Calculations on Fe71Hf14Co9Si6 glass (at.%) with r2SCAN meta-GGA (remark: a learned potential made the glass; this method failed its lab check) yield a vibrational thermal conductivity at 300 K of 0.64 W/(m K). Calculations on Mg impurity on a mixed (Ga,In) site at the interface between TiN(001) and In0.5Ga0.5As(001) (areal density 1.44 × 10¹⁴ cm⁻²) with r2SCAN meta-GGA (remark: the Fermi level reaches a band edge; includes band bending; an idealized interface; this method failed its lab check on Si and Ge) yield a shift of the electron barrier (doped less clean) of 0.66 eV. With r2SCAN meta-GGA, we obtain for GdAuIn (P-62m) an interband ε2 (0.5 eV) of 22, an interband ε2 (0.75 eV) of 21, an interband ε2 (1 eV) of 39, an interband ε2 (1.25 eV) of 41, an interband ε2 (1.5 eV) of 30 and an interband ε2 (2 eV) of 24. With r2SCAN meta-GGA, we obtain for Ce2N6TiW (P21/c, no. 14) a mean Bader charge (Ce) of 2.11 e, a mean Bader charge (Ti) of 2.10 e, a mean Bader charge (W) of 2.62 e and a mean Bader charge (N) of -1.49 e.